{"formula": "tetragonal FeRu6Sb", "sg": "P4/mmm", "xc": "DFT (LDA)", "remark": "doubtful: it includes the strain energy of another functional's geometry", "ΔE_f [eV atom⁻¹]": 0.22}
{"formula": "cubic Ca3AsN(1 1 0) surface", "case": "terminated by half a plane of Ca, with CaAsN beneath", "xc": "DFT-r2SCAN", "remark": "The ionisation energy lies outside the usual range, so it may be wrong", "calculated forbidden gap width at the crystal surface [eV]": 0.52}
{"formula": "palladium selenite (PdSeO3)", "case": "neutral palladium-site vacancy in a sheet, 40-atom supercell, elemental reference states", "xc": "DFT-HSE06", "remark": "doubtful: it includes the strain energy of another functional's geometry", "formation enthalpy [eV]": 4.05}
{"formula": "monoclinic C6H12Cl2MnN4O2", "sg": "P2_1/c", "xc": "r2SCAN+rVV10", "average Bader charge of Mn [e]": 1.52, "average Bader charge of C [e]": 0.62, "average Bader charge of O [e]": -1.26, "average Bader charge of N [e]": -1.34, "average Bader charge of H [e]": 0.35, "average Bader charge of Cl [e]": -0.76}
{"formula": "orthorhombic BaGdCuSe3", "sg": "Cmcm", "case": "at 600 kelvin", "xc": "r2SCAN+rVV10", "cubic anharmonicity of the forces at classical thermal amplitudes as a percentage of the harmonic term": 29, "percentage contribution of four-phonon processes to the scattering of heat-carrying phonons": 18, "percentage of lattice thermal conductivity from wave-like tunnelling": 15}
{"formula": "Ti5Bi4", "sg": "I4/m", "xc": "DFT-r2SCAN", "magnetic moment per atom [Bohr magnetons per atom]": 0.61}
{"formula": "scheelite-type SrMoO4", "sg": "I41/a", "xc": "GW (G₀W₀@HSE06)", "calculated largest gap near E_F [eV]": 6.403, "calculated highest occupied to lowest unoccupied eigenvalue gap [eV]": 6.403}
{"formula": "monoclinic Y3Pd3Ga8", "sg": "C2/m", "xc": "DFT-r2SCAN", "R at λ = 450 nm [%]": 53, "R at λ = 550 nm [%]": 57, "R at λ = 633 nm [%]": 60, "R at λ = 650 nm [%]": 61}
{"formula": "tetragonal La2MgGa7", "sg": "P-4m2", "xc": "DFT-r2SCAN", "maximum ρλ over the transport axes [×10⁻¹⁶ Ω m²]": 17.6}
{"formula": "monoclinic Mo2NiP3", "sg": "C2/m", "xc": "DFT-r2SCAN", "elastic stiffness constant C46 [GPa]": -26.3}
{"formula": "tetragonal HfTiRuNi", "sg": "P4mm", "xc": "RPA@r2SCAN", "remark": "doubtful: it includes the strain energy of another functional's geometry", "ΔE_f [eV atom⁻¹]": -0.51}
{"formula": "In3CrF6", "sg": "Pnnm", "case": "(010) surface", "xc": "r2SCAN+U", "surface formation energy [J/m²]": 0.18}
{"formula": "hexagonal Ca3Zr2Bi3", "sg": "P6_3/mcm", "xc": "DFT-HSE06", "calculated energy gap [eV]": 0.00}
{"formula": "Ti6CBi", "sg": "R-3m", "xc": "DFT-r2SCAN", "interband ε_2 averaged over 800–2500 nm": 29}
{"formula": "ScPt5Al2", "sg": "I4/mmm", "xc": "DFT-r2SCAN", "density of states at the Fermi energy [per eV per atom]": 0.18}
{"formula": "MnP-type tungsten phosphide(0 0 1) surface", "case": "P-terminated, with W beneath", "xc": "DFT-r2SCAN", "scalar surface stress ½ Tr f (positive if tensile) [N/m]": 3.6}